| crystal | symmetry | theory | result |
|---|---|---|---|
| tetragonal Zr3HfO8 | P-4m2 | DFT-PBE | unit cell volume 173.8 Å³; number of formula units Z 1 |
| InAlO3 | R3c | SevenNet-l3i5 (machine-learned potential) | unit cell volume (hexagonal axes) 316.8 Å³; number of atoms in the cell 30 |
| monoclinic SrO4 | C2/c | DFT-PBEsol | unit cell volume 242.7 Å³; number of atoms in the cell 20; volume per atom 12.14 Å³ |
| orthorhombic Ti2Hf4SiGe3 | Amm2 | PET-OMat-S (machine-learned potential) | unit cell volume 357.6 Å³; number of formula units Z 2 |
| face-centered cubic Au | - | DFT-PBE | unit cell volume 71.68 Å³; number of atoms in the cell 4 |
| orthorhombic Al2Ru3Si | Cmmm | DFT-PBEsol | unit cell volume (12 atoms) 154.4 Å³ |
| grossular (Al2Ca3Si3O12) | - | optB86b-vdW | unit cell volume 1677 Å³; number of atoms in the cell 160 |
| Ta2O5 | P-1 | DFT-PBEsol | unit cell volume (7 atoms) 96.94 Å³ |
| trigonal SnHfSe4 | P-3m1 | r2SCAN+rVV10 | unit cell volume 154.9 Å³; number of atoms in the cell 6 |
| monoclinic PtNiNd2O6 | P21/c | DFT-r2SCAN | unit cell volume (20 atoms) 242.4 Å³ |
| hexagonal GaHg3AsSCl4 | P63mc | r2SCAN+rVV10 | unit cell volume 537.4 Å³; number of formula units Z 2 |
| SnSe3 | P21/m | DFT-PBEsol | unit cell volume (Z = 2) 211.4 Å³ |
| monoclinic In4Ag3Sb | Pm | DFT-PBEsol | unit cell volume 183.8 Å³; number of atoms in the cell 8; volume per atom 22.98 Å³ |
| LiRu2B2 | P4/mbm | DFT-r2SCAN | unit cell volume 95.70 Å³; number of formula units Z 2 |
| hexagonal YSi2 | - | PET-OMat (a learned potential that was trained on PBE), at its own relaxed structure and not DFT's | unit cell volume 57.42 Å³; number of formula units Z 1; volume per atom 19.14 Å³ |
| tetragonal GaAgZr4 | I422 | DFT-PBEsol | unit cell volume (Z = 2) 241.2 Å³ |